Within PBEsol, ordered InSb$_{0.25}$P$_{0.75}$ (P-43m, #215) is found to have a ΔH$_f$ of -0.13 eV per atom.

Within r²SCAN, Ag$_2$Cu$_2$Ga$_6$O$_9$ (P2$_1$/m, #11) is found to have a ΔH$_f$ of -1.60 eV per atom.

Within r²SCAN, ZrPtSb (F-43m, #216) is found to have a ΔH$_f$ of -0.85 eV per atom.

Within r²SCAN, KNi2Ge2 (I4/mmm) is found to have a ΔH$_f$ of -0.17 eV per atom.